First-principles data

PBE gives Fe2MoO6 (I4122) a mass per unit volume of 1.43 g/cc, an E<sub>hull</sub> (compound itself excluded from the hull) of 72 meV atom⁻¹ and an atomisation energy per atom of 5.38 eV atom⁻¹.

r2SCAN+U predicts that Cu3Mn5O12 (Im-3) has a mass per unit volume of 5.91 g/cc and an E<sub>hull</sub> (compound itself excluded from the hull) of 47 meV atom⁻¹.

r2SCAN predicts that LaB<sub>5</sub>C (No. 99) has a mass per unit volume of 4.98 g/cc, an E<sub>hull</sub> (compound itself excluded from the hull) of 202 meV atom⁻¹, an atomisation energy per atom of 6.43 eV atom⁻¹ and a total DOS at the Fermi energy of 0.21 per eV per atom.

r2SCAN predicts that SrNiSi3 (I4mm) has a mass per unit volume of 4.50 g/cc, an E<sub>hull</sub> (compound itself excluded from the hull) of 15 meV atom⁻¹, an atomisation energy per atom of 4.54 eV atom⁻¹ and a total DOS at the Fermi energy of 0.31 per eV per atom.